DFT results

With r²SCAN, we obtain for TmFe2O4 (C2/m, No. 12) a Weiss constant θ without 4f-electron moments of -22 K.
With r²SCAN, we obtain for Ta3B2S (P6_3/mmc, No. 194) a plasma frequency of 4.40 eV, a Fermi-surface rms average of v_F of 6.39 ×10⁵ m/s, a ρ_0 × λ of 16.9 ×10⁻¹⁶ Ω m², a minimum plasma frequency of 3.91 eV, a maximum plasma frequency of 4.63 eV and a ρλ product along the best axis of 15.6 ×10⁻¹⁶ Ω m².
With r²SCAN + spin-orbit coupling, we obtain for Fe3Zn (P2/m) a dimensionless magnetic hardness (κ) of 0.18 and a spin-only saturation magnetization μ₀M_s of 1.85 T.
With r²SCAN+rVV10, we obtain for K5CuO2S (P4/mmm, No. 123) an O quadrupolar coupling magnitude of 3.51 MHz, a highest zero-field quadrupole resonance frequency of the O nuclei of 1.05 MHz, a V_zz at the S nucleus of -0.41 ×10²¹ V/m², an EFG asymmetry parameter η at the S site of 0.00, a S quadrupolar coupling magnitude of 0.696 MHz and a highest zero-field quadrupole resonance frequency of the S nuclei of 0.348 MHz.
With r²SCAN + spin-orbit coupling, we obtain for hole carriers in MgZnS2 (Pmn2_1, No. 31) a maximum PF/τ at 300 K of 12 ×10¹⁰ W/(m K² s), a maximum PF/τ at 600 K of 35 ×10¹⁰ W/(m K² s) and a maximum PF/τ at 900 K of 55 ×10¹⁰ W/(m K² s).
With r²SCANh, we obtain for RbBiGeS4 (P2_1/c, No. 14) a calculated E_gap of 2.87 eV. In experiments on RbBiGeS4 (monoclinic), the band gap is 2.23 eV.
Calculations on BaGa2Se4 (Cccm, No. 66) (biaxially strained by +1.5% in the (010) plane) with GGA-PBEsol yield an electron effective mass m* of 0.37 mₑ.
Calculations on the (311) SrTi(PO4)2 surface (C2/c, No. 15) (half a plane of O termination above half a plane of O and O, from the bulk band edges) with HSE yield a surface ionization potential (IP) of 9.07 eV.
Calculations on interstitial carbon diffusion in garnet Y3Al5O12 (q = +4) with RPA+ on HSE06's orbitals (remark: this method missed its lab check) yield a 3D migration barrier of 2.20 eV.
Calculations on Ti2TaRu5B2 (P4/mbm, No. 127) with r²SCAN yield a rigidity modulus of 142 GPa, a Young's modulus of 363 GPa, a Poisson coefficient of 0.28, a theoretical density of 10.3 g/cm^3, a bulk modulus B of 273 GPa and an A_U of 0.07.
Calculations on TiSnO4 (Cmmm, No. 65) with r²SCAN shifted to the HSE06 gap yield a RI at 589 nm (along a) of 2.20, a b-axis refractive index at 589 nm of 2.14 and a n (E ∥ c, λ = 589 nm) of 2.35.
With r²SCAN, we obtain for HfMnRh4Zn2 (P4/mmm, No. 123) a DOS(E_F) of 0.46 per eV per atom.
Calculations on 1L-SnSe2/1L-MgAl2S4 with r²SCAN+rVV10 with HSE06 band edges (remark: this method failed a lab check: barrier for holes) yield a valence-band offset (MgAl2S4 minus SnSe2) of 0.559 eV.
Calculations on RhPd5 (P4/mmm, No. 123) with GGA-PBEsol yield a density of electronic states g(E) within roughly 0.2 eV on either side of the Fermi level of 2.020 states/eV per atom.
Calculations on Sr2Rh3AgBi4 (P-4m2) with r²SCAN+rVV10 yield a total DOS at the Fermi energy calculated with SOC of 0.67 per eV per atom.
Calculations on substitutional gadolinium on the scandium site (8-fold site) in Sc5Si3 (P6_3/mcm, No. 193) (1 out of 20) with AM05+U yield a density of electronic states g(E) within roughly 0.4 eV on either side of the Fermi level of 0.698 states/eV per atom, a spin polarization P close to the Fermi level of 1.11 %, a total spin moment m_s of the cell of 7.417 μ_B and a highest spin magnetic moment among all atomic sites of 6.969 μ_B.
With phonons alone in r²SCAN, at 300 K, we obtain for MgAg3 (P4/mmm, No. 123) (spin-orbit: if heavy) a resistivity due to phonon scattering at 300 K, calculated with the r2SCAN functional and any correction for spin-orbit interaction of 3.53 micro-ohm cm and a r2SCAN electron mean free path at 300 K, including any spin-orbit correction of 26.8 nm.
With DSH, we obtain for Mg2AlVO6 (R3, No. 146) a calculated E_gap of 4.72 eV.
With r²SCAN+rVV10, we obtain for Sb4Se3S3 (P2_1/m, No. 11) a theoretical density of 5.16 g/cm^3, an energy relative to competing phases of 1 meV/atom and an E_coh of 3.15 eV per atom.
Calculations on Ba3GeS5 (I4/mcm) with r²SCAN+rVV10 yield an electron effective mass m* of 0.61 mₑ.
With r²SCAN, we obtain for Na3Ag3P2 (R-3m) a conduction-band density-of-states effective mass of 0.37 mₑ, an effective DOS N_c (T = 300 K) of 5.6e+18 cm^-3, a CB1–CB2 separation of 0.92 eV, a valence-band hole effective mass of 0.56 mₑ, a density-of-states mass m_d* for holes of 1.3 mₑ and a valence band effective density of states N_v at 300 K of 3.5e+19 cm^-3.
Calculations on germanium antimonide (GeSb) (C2/m, No. 12) with r²SCAN+rVV10 yield a rigidity modulus of 22.6 GPa, a Young's modulus of 54.8 GPa, a Poisson coefficient of 0.21, a theoretical density of 5.73 g/cm^3, a bulk modulus B of 23.2 GPa and an A_U of 3.8.
Calculations on the (010) surface plane of lithium azide (LiN3) (9.9 Å thick) with HISS (remark: doubtful: it includes the strain energy of another functional's geometry) yield an E_surf of 0.16 J/m^2.
Calculations on BaRh2Cu (R3m, No. 160) with r²SCAN yield a maximum ρλ over the transport axes of 324 ×10⁻¹⁶ Ω m².